{"compound": "ordered SrLaAgSe0.5S2.5", "space_group": "Cm, monoclinic", "method": "GGA-PBEsol", "remark": "doubtful", "average ε∞": 7.181, "directionally averaged long-wavelength refractive index": 2.680}
{"compound": "BaSn2O3 (barium tin oxide)", "space_group": "C2/c, monoclinic", "method": "r2SCAN meta-GGA", "average ε∞": 5.399, "directionally averaged long-wavelength refractive index": 2.324}
{"compound": "ordered K0.25Rb0.75ClF", "space_group": "Amm2, orthorhombic", "method": "GGA-PBEsol", "average ε∞": 2.666, "directionally averaged long-wavelength refractive index": 1.633}
{"compound": "Zn2Be3SeTe4", "space_group": "R3m, rhombohedral", "system": "-1.5% uniaxial strain along [11-20]", "method": "GGA-PBEsol", "remark": "doubtful", "average ε∞": 7.851, "directionally averaged long-wavelength refractive index": 2.802}
{"compound": "Tl2PbCl6 (thallium lead chloride)", "space_group": "P-3m1, trigonal", "method": "GGA-PBEsol", "remark": "doubtful", "average ε∞": 4.510, "directionally averaged long-wavelength refractive index": 2.124}
{"compound": "AlZnMgCuS4", "space_group": "I-4, tetragonal", "method": "r²SCAN+D3(BJ)-ATM", "average ε∞": 5.211, "directionally averaged long-wavelength refractive index": 2.283, "ne − no": -0.027}
{"compound": "LaTeF", "space_group": "P6_3/mmc, hexagonal", "method": "GGA-PBEsol", "remark": "doubtful", "average ε∞": 8.364, "average κL at 300 K [W m⁻¹ K⁻¹]": 5.066, "lattice thermal conductivity perpendicular to the c axis at 300 K [W m⁻¹ K⁻¹]": 4.592, "lattice thermal conductivity parallel to c (300 K) [W m⁻¹ K⁻¹]": 6.016, "orientation-averaged phonon thermal conductivity at 300 K for isotopically pure material [W m⁻¹ K⁻¹]": 5.192, "directionally averaged long-wavelength refractive index": 2.892}
{"compound": "NaScBi2O6 (sodium scandium bismuth oxide)", "space_group": "R3, rhombohedral", "system": "-1.5% biaxial strain in the (0001) plane", "method": "GGA-PBEsol", "remark": "doubtful", "average ε∞": 6.617, "directionally averaged long-wavelength refractive index": 2.572}